Computed values

GeIn in Pm3̄m
functional: PBEsol
unit cell volume (2 atoms): 43.65 Å³
volume per atom: 21.82 Å³

Ga₂In₃P₂As₃ in Imm2
functional: PBEsol
unit cell volume: 496.2 Å³
number of formula units Z: 2
volume per atom: 24.81 Å³

GaFe in Pm3̄m
functional: WC
unit cell volume: 23.72 Å³
number of formula units Z: 1
volume per atom: 11.86 Å³

Bi₆AuPd₃Sb₂ in R3̄
functional: PBEsol
unit cell volume (hexagonal axes, Z = 3): 902.5 Å³
volume per atom: 25.07 Å³

CdCaC₂O₆ in R3̄
functional: r2SCAN
unit cell volume (hexagonal axes): 358.6 Å³
number of atoms in the cell: 30
volume per atom: 11.95 Å³

ZnNi₅Se in P4/mmm
functional: LDA
unit cell volume: 81.56 Å³
number of formula units Z: 1
volume per atom: 11.65 Å³

HfSiO4 in I41/amd
functional: HSE06
unit cell volume (24 atoms): 259.0 Å³

CdMg₂SrH₈ in P3̄m1
functional: PBE
remark: doubtful
unit cell volume (12 atoms): 148.8 Å³